We ran r²SCAN on Ca₂Pt₃Ge (calcium platinum germanide) (space group R-3m) and found that its average atomic basin volume of calcium from Bader analysis is 12.7 Å3, its average atomic basin volume of platinum from Bader analysis is 23.0 Å3 and its average atomic basin volume of germanium from Bader analysis is 16.4 Å3.
We ran r²SCAN on BaBi2Al4O12 (space group I4/m) and found that its average atomic basin volume of barium from Bader analysis is 25.3 Å3, its average atomic basin volume of bismuth from Bader analysis is 12.2 Å3, its average atomic basin volume of aluminum from Bader analysis is 3.2 Å3 and its average atomic basin volume of oxygen from Bader analysis is 13.5 Å3.
When Ni₂SiP (space group Pmmn) is calculated with r²SCAN, the average atomic basin volume of nickel from Bader analysis is 11.0 Å3, the average atomic basin volume of silicon from Bader analysis is 13.0 Å3 and the average atomic basin volume of phosphorus from Bader analysis is 14.5 Å3.
When Cs₂SiAs₂ (space group Ibam) is calculated with r2SCAN+rVV10, the average atomic basin volume of cesium from Bader analysis is 40.4 Å3, the average atomic basin volume of silicon from Bader analysis is 13.8 Å3 and the average atomic basin volume of arsenic from Bader analysis is 40.1 Å3.
We ran r2SCAN+rVV10 on RbZnInI₄ (rubidium zinc indium iodide) (space group P2₁/m) and found that its average atomic basin volume of rubidium from Bader analysis is 29.5 Å3, its average atomic basin volume of zinc from Bader analysis is 15.2 Å3, its average atomic basin volume of indium from Bader analysis is 33.5 Å3 and its average atomic basin volume of iodine from Bader analysis is 50.4 Å3.
When the Ta-W compound TaW₂ (space group P-3m1) is calculated with r²SCAN, the average atomic basin volume of tantalum from Bader analysis is 14.5 Å3 and the average atomic basin volume of tungsten from Bader analysis is 17.4 Å3.
We ran r²SCAN on YIrSi₃ (yttrium iridium silicide) (space group I4mm) and found that its average atomic basin volume of yttrium from Bader analysis is 14.9 Å3, its average atomic basin volume of iridium from Bader analysis is 26.8 Å3 and its average atomic basin volume of silicon from Bader analysis is 14.5 Å3.
When Mo₂Ru₅AlB₂ (molybdenum ruthenium aluminum boride) (space group P4/mbm) is calculated with r²SCAN, the average atomic basin volume of molybdenum from Bader analysis is 13.3 Å3, the average atomic basin volume of ruthenium from Bader analysis is 15.8 Å3, the average atomic basin volume of aluminum from Bader analysis is 4.8 Å3 and the average atomic basin volume of boron from Bader analysis is 6.6 Å3.
We ran r²SCAN on RbY(SeO₃)₂ (space group Pnma) and found that its average atomic basin volume of rubidium from Bader analysis is 25.9 Å3, its average atomic basin volume of yttrium from Bader analysis is 12.7 Å3, its average atomic basin volume of selenium from Bader analysis is 17.8 Å3 and its average atomic basin volume of oxygen from Bader analysis is 16.9 Å3.
We ran r²SCAN on Ba3Ir2Ga4 (space group C2/m) and found that its average atomic basin volume of barium from Bader analysis is 28.0 Å3, its average atomic basin volume of iridium from Bader analysis is 27.5 Å3 and its average atomic basin volume of gallium from Bader analysis is 24.2 Å3.
When MnFeAl (space group I4mm) is calculated with r²SCAN, the average atomic basin volume of manganese from Bader analysis is 13.9 Å3, the average atomic basin volume of iron from Bader analysis is 15.9 Å3 and the average atomic basin volume of aluminum from Bader analysis is 10.0 Å3.
When CaGaTaO₅ (calcium gallium tantalum oxide) (space group C2/c) is calculated with r²SCAN, the average atomic basin volume of calcium from Bader analysis is 12.7 Å3, the average atomic basin volume of gallium from Bader analysis is 8.7 Å3, the average atomic basin volume of tantalum from Bader analysis is 8.8 Å3 and the average atomic basin volume of oxygen from Bader analysis is 14.7 Å3.
When Ba₈Bi₅I (barium bismuth iodide) (space group I-4) is calculated with r2SCAN+rVV10, the average atomic basin volume of barium from Bader analysis is 31.6 Å3, the average atomic basin volume of bismuth from Bader analysis is 58.5 Å3 and the average atomic basin volume of iodine from Bader analysis is 52.4 Å3.
When SrPtAuIn2 (space group P4/nmm) is calculated with r²SCAN, the average atomic basin volume of strontium from Bader analysis is 20.1 Å3, the average atomic basin volume of platinum from Bader analysis is 30.8 Å3, the average atomic basin volume of gold from Bader analysis is 27.8 Å3 and the average atomic basin volume of indium from Bader analysis is 21.4 Å3.
We ran r²SCAN on Y₂MnB₁₀ (yttrium manganese boride) (space group Pbam) and found that its average atomic basin volume of yttrium from Bader analysis is 14.1 Å3, its average atomic basin volume of manganese from Bader analysis is 10.7 Å3 and its average atomic basin volume of boron from Bader analysis is 9.1 Å3.
We ran r²SCAN on AgGaGe2O6 (space group C2/c) and found that its average atomic basin volume of silver from Bader analysis is 19.2 Å3, its average atomic basin volume of gallium from Bader analysis is 9.1 Å3, its average atomic basin volume of germanium from Bader analysis is 7.9 Å3 and its average atomic basin volume of oxygen from Bader analysis is 15.9 Å3.
We ran r2SCAN+rVV10 on C₁₄H₁₂CdN₆O₆ (space group P2₁/c) and found that its average atomic basin volume of cadmium from Bader analysis is 15.1 Å3, its average atomic basin volume of carbon from Bader analysis is 8.6 Å3, its average atomic basin volume of oxygen from Bader analysis is 16.2 Å3, its average atomic basin volume of nitrogen from Bader analysis is 14.0 Å3 and its average atomic basin volume of hydrogen from Bader analysis is 4.0 Å3.
We ran r2SCAN+rVV10 on GePSe (space group Pnna) and found that its average atomic basin volume of germanium from Bader analysis is 16.0 Å3, its average atomic basin volume of phosphorus from Bader analysis is 25.1 Å3 and its average atomic basin volume of selenium from Bader analysis is 32.1 Å3.
We ran r²SCAN on Sc₃As₂Te (space group I4/mmm) and found that its average atomic basin volume of scandium from Bader analysis is 11.5 Å3, its average atomic basin volume of arsenic from Bader analysis is 31.9 Å3 and its average atomic basin volume of tellurium from Bader analysis is 34.4 Å3.
When Rb₃La₃NpSe₈ (rubidium lanthanum neptunium selenide) (space group R-3m) is calculated with r2SCAN+rVV10, the average atomic basin volume of rubidium from Bader analysis is 29.4 Å3, the average atomic basin volume of lanthanum from Bader analysis is 22.5 Å3, the average atomic basin volume of neptunium from Bader analysis is 20.6 Å3 and the average atomic basin volume of selenium from Bader analysis is 40.9 Å3.
We ran r²SCAN on AcRhF7 (space group P21) and found that its average atomic basin volume of rhodium from Bader analysis is 10.5 Å3, its average atomic basin volume of actinium from Bader analysis is 20.9 Å3 and its average atomic basin volume of fluorine from Bader analysis is 14.9 Å3.
We ran r²SCAN on SrBi₂InO₆ (strontium bismuth indium oxide) (space group R3) and found that its average atomic basin volume of strontium from Bader analysis is 17.0 Å3, its average atomic basin volume of bismuth from Bader analysis is 17.6 Å3, its average atomic basin volume of indium from Bader analysis is 12.7 Å3 and its average atomic basin volume of oxygen from Bader analysis is 15.0 Å3.
When the Sc-Pt-Sn compound ScPtSn (space group P-62m) is calculated with r²SCAN, the average atomic basin volume of scandium from Bader analysis is 11.2 Å3, the average atomic basin volume of platinum from Bader analysis is 26.4 Å3 and the average atomic basin volume of tin from Bader analysis is 21.0 Å3.
We ran r2SCAN+rVV10 on AsTe₃ (space group Cmmm) and found that its average atomic basin volume of arsenic from Bader analysis is 23.5 Å3 and its average atomic basin volume of tellurium from Bader analysis is 30.2 Å3.